Simulation summary

compound; symmetry; system; method; remark; result
Sr2Cu4AsSb3; P-4m2; neutral Sr vacancy, 30-atom cell, from the pure elements; r2SCAN; -; E_form 3.6 eV
orthorhombic K3LiAs2O7; No. 20; -; r2SCAN; -; "conduction-band density-of-states effective mass 0.54 mₑ; effective density of states for electrons at T = 300 K 1e+19 cm^-3; energy separation between the two lowest conduction bands 0.61 eV; mh 20 mₑ; density-of-states mass md* for holes 16 mₑ; valence-band effective DOS at 300 K 1.6e+21 cm^-3"
tetragonal V4WIr5; No. 123; -; TPSS; -; mean density of states in a window of roughly ±0.2 eV centred on EF 0.974 states/eV per atom
tetragonal SrPd2P2; No. 139; -; r2SCAN; -; "mean linear expansion coefficient α at 100 K 13.8 ×10⁻⁶ K⁻¹; mean linear expansion coefficient α at 200 K 17.5 ×10⁻⁶ K⁻¹; mean linear expansion coefficient α at 300 K 18.6 ×10⁻⁶ K⁻¹; mean linear expansion coefficient α at 400 K 19.0 ×10⁻⁶ K⁻¹; mean linear expansion coefficient α at 500 K 19.3 ×10⁻⁶ K⁻¹; mean linear expansion coefficient α at 700 K 19.5 ×10⁻⁶ K⁻¹"
trigonal CsPd2Te3; No. 164; -; r2SCAN+rVV10; -; "avg. Bader charge (Cs) 0.78 e; avg. Bader charge (Pd) -0.18 e; avg. Bader charge (Te) -0.14 e"
orthorhombic Ca4Ga3Si; No. 25; -; r2SCAN; -; "Vzz at the Si nucleus -1.57 ×10²¹ V/m²; silicon electric field gradient (EFG) asymmetry parameter 0.93"
tetragonal BaRh2GeAs; No. 107; -; r2SCAN; -; "nearest-neighbour bond length d(Rh–As) 2.43 Å; nearest-neighbour bond length d(Rh–Ge) 2.44 Å; nearest-neighbour bond length d(Ba–As) 3.45 Å"
rhombohedral Bi2Ge3Se6; No. 160; -; r2SCAN+rVV10; -; ΔEf -0.3 eV per atom
triclinic V4O3F9; No. 1; -; r2SCAN+U; -; "effective mass of holes in a direction inclined at 4° to [1−10] 2.1 mₑ; effective mass of holes in a direction inclined at 6° to [110] 19 mₑ"
RuOsSi4; Cmce; carriers: holes; PBEsol, with the gap widened to HSE06's; -; "high-frequency dielectric constant with the band gap corrected to the HSE06 value 15.9; total (electronic + ionic) dielectric constant with the gap shifted to that of HSE06 32.3"
hexagonal Pt2Si3; No. 194; at p = 12 GPa; AM05; -; mean density of states in a window of roughly ±0.2 eV centred on EF 0.253 states/eV per atom
orthorhombic Zr12In3Bi; No. 47; -; r2SCAN; -; electronic density of states at the Fermi level N(EF) 0.95 per eV per atom
Pt2Ga3; P-3m1; -; r2SCAN; -; N(EF) including spin-orbit coupling 0.24 per eV per atom
amorphous Se37Te37Ge26; -; -; a learned potential; -; "dens. 4.683 g/cm3; atomic number density 29.591 atoms/nm³; mean coordination number 2.568"
monoclinic Rb3Np2ZrSe6; No. 12; -; r2SCAN+rVV10; -; "Js 0.29 T; DOS spin polarization at EF 100 %"
triclinic C9H10N4O2; No. 2; -; r2SCAN+rVV10; -; "elastic modulus c24 -0.1 GPa; elastic modulus c25 0.3 GPa; elastic modulus c26 3.3 GPa; elastic modulus c34 1.1 GPa; elastic modulus c35 -6.1 GPa; elastic modulus c36 1.1 GPa"
amorphous La2O3-SiO2-Al2O3 (38.7 mol% SiO2 and 16.1 mol% Al2O3, balance La2O3); -; -; r2SCAN; a learned potential made the glass; energy of formation -3.425 eV per atom
(10-11) rhombohedral Sc4Pd2CuGa surface; No. 166; top layer a half layer of Cu, then Sc; r2SCAN; -; surface energy γ 1.6 J/m^2
tetragonal ordered K0.5Na0.5AlGe; No. 99; at p = 4 GPa; PBEsol; -; frequency of the lowest Γ-point optical mode (negative values denote imaginary frequencies) 73.42 cm⁻¹
Pr2NiZrO6; P21/c; -; r2SCAN+U; -; "Néel temperature TN with the 4f magnetic moments neglected 9.2 K; MFA critical temperature neglecting the 4f magnetic moments 14 K; Weiss constant θ without 4f-electron moments -14 K; magnon bandwidth 3.7 meV; highest magnon speed 2.6 km s⁻¹"
junction between In0.9375Al0.0625As0.75P0.25 and InAs1−xPx (x = 0.5625), coherently strained to (110)-oriented InAs; -; -; HSE06 with spin–orbit coupling; -; "conduction band offset Ec(InAs0.4375P0.5625) − Ec(In0.9375Al0.0625As0.75P0.25) 0.028 eV; valence band offset Ev(In0.9375Al0.0625As0.75P0.25) − Ev(InAs0.4375P0.5625) 0.073 eV; calculated bandgap of In0.9375Al0.0625As0.75P0.25 0.513 eV; calculated bandgap of InAs0.4375P0.5625 0.614 eV"
WMo4S4Se6; Cm; sheet, 2 layers; HSE12; -; conduction-band effective mass 0.39 mₑ
monoclinic NbS2Br2; No. 12; -; r2SCAN+rVV10; -; "mean force-constant self-term for Nb 345 N/m; mean force-constant self-term for S 207 N/m; mean force-constant self-term for Br 86 N/m"
hexagonal SrGa2P2; No. 194; -; r2SCAN; -; conduction-band effective mass 0.34 mₑ